{"formula": "In2MoO6", "sg": "P42/mnm", "case": "(110) surface, ending in O over 2 O, from the bulk band edges", "xc": "hybrid DFT (HSE06)", "surface EA [eV]": 5.95}
{"formula": "Pd2 Ta3", "sg": "I4/mmm, tetragonal", "xc": "BEEF-vdW", "heat of formation [eV/atom]": -0.27}
{"formula": "Ga2 In1 Ni1", "sg": "Cmcm, orthorhombic", "xc": "DFT (r2SCAN)", "ε2^inter(3 eV)": 20, "ε2^inter(5 eV)": 6.1}
{"formula": "As2 Ba2 N1 Ru2", "sg": "C2/m, monoclinic", "xc": "DFT (r2SCAN)", "temperature coefficient of resistivity at 300 K [% per K]": 0.38, "electrical resistivity at 77 K [μΩ cm]": 11, "8 nm wire resistivity at 300 K along the best of three axes [μΩ cm]": 78, "current-weighted carrier mean free path ℓ (300 K) [nm]": 4.1, "Drude lifetime τD at T = 300 K [fs]": 9.9, "Wiedemann–Franz estimate of κe at T = 300 K [W m⁻¹ K⁻¹]": 8.9}